Simulation summary

* YAgSe$_{2}$ in P-42$_{1}$m, No. 113: HSE06 hybrid DFT electronic permittivity 7.33, refractive index 2.71, birefringence 0.123, reflectance below the gap 0.212, electronic polarisability 15.9 Å³ per formula unit
* Pb3V4O3F19 in Cc: HSE06 hybrid DFT calculated least direct gap 3.38 eV, calculated band gap with spin-orbit coupling 3.37 eV